* CsKMg$_{2}$Bi$_{2}$ (P4mm): r2SCAN+rVV10 unit cell volume 215.5 Å³, number of formula units Z 1, volume per atom 35.92 Å³
* CsMgBi (Pnma): r2SCAN+rVV10 conventional cell volume 423.2 Å³, number of formula units Z 4
* LiPbNO (R3m): SCAN+rVV10 unit cell volume (hexagonal axes) 172.7 Å³, number of atoms in the cell 12
* KNb$_{8}$O$_{14}$ (P-3m1): r²SCAN volume of the conventional unit cell (23 atoms) 279.2 Å³
* Ta2B2As (R-3m): vdW-DF3-opt2 cell volume V (hexagonal axes) 185.4 Å³, number of atoms in the cell 15, volume per atom 12.36 Å³
* TiNb$_{3}$CN$_{3}$ (P3m1): r²SCAN conventional cell volume (Z = 1) 85.92 Å³
* La2Pd4Pt2Al (C2/m): r²SCAN cell volume (Z = 2) 342.9 Å³
* K4OsO5 (C2): r²SCAN conventional cell volume (Z = 2) 363.4 Å³, volume per atom 18.17 Å³
* TaNb$_{7}$N$_{8}$ (P-6m2): GGA-PBEsol unit cell volume (16 atoms) 167.0 Å³
* C$_{10}$H$_{11}$N$_{3}$O$_{2}$ (P-1): r2SCAN+rVV10 unit cell volume 478.4 Å³, number of atoms in the cell 52
* Ag$_{4}$Al$_{3}$ (Cm): r²SCAN conventional cell volume (14 atoms) 230.4 Å³, volume per atom 16.46 Å³
* KDyTe2 (R-3m): MACE-MPA-0 (machine-learned potential) conventional cell volume (hexagonal axes) 434.2 Å³, number of formula units Z 3
* Nb4Mo3Pt (Pmmm): r²SCAN volume of the conventional unit cell (Z = 1) 133.5 Å³
* BaSr$_{5}$Zr$_{6}$O$_{18}$ (P-6m2): GGA-PBEsol cell volume V 441.8 Å³, number of formula units Z 1
* Rb$_{2}$CaCl$_{2}$I$_{2}$ (I4/mmm): PET-MAD-S 1.6 (machine-learned potential) volume of the conventional unit cell 538.1 Å³, number of formula units Z 2
* TaV$_{2}$B$_{6}$ (P6/mmm): r²SCAN unit-cell volume (Z = 1) 74.52 Å³
* ZnAl$_{3}$ (P4/mmm): PET-OMat-S (machine-learned potential) cell volume V (Z = 1) 64.83 Å³
* Al$_{2}$GaB$_{3}$N$_{3}$P$_{3}$ (P-62m): PBE+D3(BJ) cell volume 172.0 Å³, number of formula units Z 1
* SnSi$_{5}$ (P2$_{1}$/m): GFN1-xTB (tight binding) conventional cell volume (Z = 2) 280.1 Å³
* Zr4PdAu (P4/mmm): GGA-PBEsol unit cell volume 119.8 Å³, number of formula units Z 1
* HfZr$_{2}$Rh$_{3}$ (Immm): r²SCAN unit cell volume (12 atoms) 214.6 Å³
* eta-Nb$_{3}$Ni$_{2}$Si: r²SCAN volume of the conventional unit cell 1387 Å³, number of formula units Z 16
* HfVZn2 (R-3m): r²SCAN unit cell volume (hexagonal axes, 120 atoms) 1874 Å³
* TaTi$_{2}$Al$_{4}$ (I4/mmm): TM volume of the unit cell 224.2 Å³, number of formula units Z 2, volume per atom 16.01 Å³
* HfTiGe$_{2}$ (Pmma): GGA-PBEsol unit-cell volume 135.2 Å³, number of formula units Z 2
* Gd3GaO6 (Cmc21): r²SCAN cell volume V (Z = 4) 554.4 Å³
* Ti$_{5}$Al$_{11}$ (P4mm): r²SCAN unit-cell volume (Z = 1) 250.7 Å³
* gamma-CuI (F-43m): BLYP cell volume V (8 atoms) 250.7 Å³
* Sc$_{5}$Cr (Cmmm): r²SCAN (remark: not the ground state) conventional cell volume (Z = 2) 276.2 Å³
* Sr$_{2}$BiI (R-3m): r2SCAN+rVV10 unit cell volume (hexagonal axes) 483.2 Å³, number of atoms in the cell 12
* trinickel disulphide (Pc): r²SCAN cell volume 131.7 Å³, number of formula units Z 2
* Li$_{2}$TiGeO$_{5}$ (Pmn2$_{1}$): r²SCAN volume of the unit cell (Z = 2) 193.3 Å³, volume per atom 10.74 Å³